{"compound": "cubic Y6Mg23Zn", "space_group": "No. 225", "method": "DFT (r2SCAN)", "ε2^inter(3 eV)": 8.1, "ε2^inter(5 eV)": 2.8}
{"compound": "monoclinic LiN3O4·2H2O", "space_group": "No. 15", "method": "r²SCAN+rVV10 shifted to the HSE06 gap", "n (λ = 589 nm, E nearly ⊥ ab)": 1.42, "nb(589 nm)": 1.81, "refractive index for 589 nm light polarised at an angle of 6° to the a-axis": 1.89}
{"compound": "PrAgPb", "space_group": "P63mc", "system": "electrons", "method": "r²SCAN+SOC", "remark": "The undoped crystal's own electrons and holes change the coefficient by 10 μV/K or more up to 10²¹ per cm³ at 300 K, up to 10²¹ at 600 K and up to 10²¹ at 900 K, and the second set's often at heavier doping and lower temperature too. Those values hang on the overlap, and on giving electrons and holes the same relaxation time. r2SCAN can close a real gap. In the DFT code and without spin-orbit coupling, HSE06 gives these bands no gap", "maximum PF/τ at 300 K [×10¹⁰ W/(m K² s)]": 4.7, "maximum PF/τ at 600 K [×10¹⁰ W/(m K² s)]": 13, "maximum PF/τ at 900 K [×10¹⁰ W/(m K² s)]": 19}
{"compound": "monoclinic YbBeF4", "space_group": "No. 14", "method": "DFT (r2SCAN)", "Yb 5d orbital occupancy per atom": 0.6, "mean energy of the filled ytterbium 5d states measured from the valence band edge [eV]": -9.86, "Yb 4f orbital occupancy per atom": 14, "mean energy of the filled ytterbium 4f states measured from the valence band edge [eV]": -0.05, "F 2p orbital occupancy per atom": 5.6, "mean energy of the filled fluorine 2p states measured from the valence band edge [eV]": -9.36}
{"compound": "tetragonal Sr3V2O7", "space_group": "No. 139", "method": "r²SCAN+U", "largest local moment [Bohr magnetons]": 0.76, "magnetization [T]": 0.00, "ferromagnetic stabilization energy relative to the lowest competing magnetic order [meV per magnetic atom]": -2}
{"compound": "V2O5", "space_group": "P21/c", "system": "sheet, 1 layer", "method": "r²SCAN+D3(BJ)", "cleavage energy Ecl [J/m2]": 0.4}
{"compound": "rhombohedral K4TlPu3Se8", "space_group": "No. 166", "method": "r²SCAN+rVV10", "average Bader charge of K [e]": 0.80, "average Bader charge of Tl [e]": 0.66, "average Bader charge of Pu [e]": 1.79, "average Bader charge of Se [e]": -1.15}
{"compound": "ZrSe2", "space_group": "P-3m1", "system": "temperature: 300", "method": "r²SCAN+rVV10", "phonon thermal conductivity along the c axis at 300 K from r2SCAN Boltzmann transport calculations [W m⁻¹ K⁻¹]": 2.22}
{"compound": "NaTi2(PO4)3", "space_group": "R-3c", "method": "DFT (r2SCAN)", "specific isochoric heat capacity cv at T = 298 K [J/g·K]": 0.728}
{"compound": "monoclinic MnAlCl6", "space_group": "No. 5", "method": "r²SCAN+SOC", "magnetocrystalline anisotropy K [MJ/m³]": 0.016, "magnetocrystalline anisotropy energy [meV per magnetic atom]": 0.018, "spin magnetisation [T]": 0.26}
{"compound": "tetragonal HfPt5Al", "space_group": "No. 123", "method": "DFT (r2SCAN)", "formation energy [eV/atom]": -1.0}
{"compound": "Ga4Sb3P", "space_group": "P-43m", "system": "-4.5% uniaxial strain along [111]", "method": "CHGNet 0.3.0 (machine-learned potential)", "strain energy [meV/atom]": 5.880, "uniaxial normal stress (compression negative) [GPa]": -1.550}
{"compound": "tetragonal CaMgRh2N2", "space_group": "No. 123", "method": "PET-OMAD-S (machine-learned potential)", "elastic stiffness c11 [GPa]": 179.3, "elastic stiffness c12 [GPa]": 15.83, "elastic stiffness c13 [GPa]": 100.8, "elastic stiffness c33 [GPa]": 559.9, "elastic stiffness c44 [GPa]": 49.46}
{"compound": "monoclinic La3Ni2Ga4", "space_group": "No. 12", "method": "DFT (r2SCAN)", "plasma frequency [eV]": 2.43, "root-mean-square Fermi velocity [×10⁵ m/s]": 3.42, "electrical resistivity times electron MFP [×10⁻¹⁶ Ω m²]": 30.9, "lowest plasma frequency ωp [eV]": 1.72, "Drude plasma energy (maximum over directions) [eV]": 3.23, "ρ × λ (best axis) [×10⁻¹⁶ Ω m²]": 19.1}
{"compound": "In8Te3Se4S", "space_group": "Pm", "method": "r²SCAN+D3(BJ)", "a [Å]": 7.106, "unit-cell edge length b [Å]": 4.124, "c [Å]": 17.32}
{"compound": "monoclinic ScWN3", "space_group": "No. 11", "system": "N-on-W antisite defect (N_W), at the chemical potentials of the host's decomposition phases", "method": "r²SCAN with HSE06 band edges", "formation energy at the VBM for charge state +3 [eV]": 1.84, "formation energy at the VBM for charge state +2 [eV]": 2.88, "formation energy at the VBM for charge state 0 [eV]": 4.17, "formation energy at the VBM for charge state -1 [eV]": 5.03}
{"compound": "AlB2-type yttrium disilicide", "system": "uniaxial strain ∥ [0001]: +0.8%", "method": "DFT (LDA)", "lowest q = 0 optical phonon frequency ν_opt (minus sign if imaginary) [cm-1]": 122.1}
{"compound": "hexagonal ZrIr3B4", "space_group": "No. 176", "system": "neutral Ir vacancy (V_Ir), iridium chemical potential at its upper limit", "method": "DFT (r2SCAN)", "defect formation energy [eV]": 2.4}
{"compound": "monoclinic Ag(O2)F", "space_group": "No. 4", "method": "r²SCAN+rVV10", "Ag 4d orbital occupancy per atom": 9.6, "mean energy of the filled silver 4d states measured from the valence band edge [eV]": -2.33, "O 2p orbital occupancy per atom": 3.9, "mean energy of the filled oxygen 2p states measured from the valence band edge [eV]": -5.96, "F 2p orbital occupancy per atom": 5.7, "mean energy of the filled fluorine 2p states measured from the valence band edge [eV]": -3.48}
{"compound": "tetragonal Ce4O4I3Br", "space_group": "No. 99", "method": "r²SCAN+rVV10", "valence band edge splitting ΔEv between spin channels [eV]": 2.49, "energy of the other spin channel's band edge above the conduction band minimum [eV]": 0.61}
{"compound": "hexagonal Ni3Ge", "space_group": "No. 194", "method": "DFT (r2SCAN)", "formation energy [eV/atom]": -0.2, "experiment": "Ni3Ge (Pm-3m): formation enthalpy -117 kJ/mol"}
{"compound": "hexagonal Co5In", "space_group": "No. 189", "method": "DFT-PBEsol", "lowest q = 0 optical phonon frequency ν_opt (minus sign if imaginary) [cm-1]": 129.6}
{"compound": "orthorhombic AuHSe", "space_group": "No. 39", "method": "DSH", "computed bandgap [eV]": 2.5}
{"compound": "Sr3Fe2N4", "space_group": "Pnna", "method": "DFT (r2SCAN)", "minimum iron–nitrogen bond distance d_min [Å]": 1.91, "minimum strontium–nitrogen bond distance d_min [Å]": 2.48}